Simulation summary

Ag2FeI4 (space group I-42m); r2SCAN+U+rVV10; magnetic moment per formula unit: 0.00 μB
CaMn2Si2 (space group I4/mmm); r2SCAN; magnetic moment: 0.00 μB/formula unit
RbAgF4 (space group C2/m); r2SCAN; magnetic moment: 0.00 μB/formula unit
Ge2S3 (space group Cmcm); r2SCAN+rVV10; net magnetic moment: 0.00 μB/formula unit
Mn2Pd3 (space group I4/mmm); r2SCAN; total magnetic moment per formula unit: 0.00 μB
AgAuS2 (space group C2/m); r2SCAN; net moment: 0.00 μB per formula unit
YFe2GeSi (space group I4mm); HISS (remark: doubtful: it relaxed to a cell whose proportions differ from the given one's by over 8%); magnetic moment: 5.57 μB per formula unit
Heusler TiCo2Sn; PBEsol; net moment: 1.99 μB/formula unit
Rb2Mn3O4 (space group C2/c); r2SCAN; net moment per formula unit: 0.00 μB
CrRh12Pt3 (space group P4/mmm); r2SCAN; net magnetic moment: 0.00 μB/formula unit
La3RuIn (space group Cmcm); r2SCAN; magnetic moment per formula unit: 0.00 μB
PbS (lead monosulfide) (space group Cmcm); rev-vdW-DF2; total spin moment: 0.00 μB/formula unit
Pr2ThCo4I (space group P-6m2); PBEsol (remark: 4f moments left out); magnetic moment per formula unit: 0.00 μB
Ca2CuO3 (space group Immm); MS2 (remark: in its own antiferromagnetic order); magnetic moment: 0.00 μB per formula unit
Mo2(NH3)3Cl6 (space group Cm); r2SCAN+rVV10; total spin moment: 0.00 μB/formula unit
Pb2RuTaO6 (space group P4/mmm); LDA (remark: doubtful: the smearing may have much effect on the result); net magnetic moment: 0.00 μB/formula unit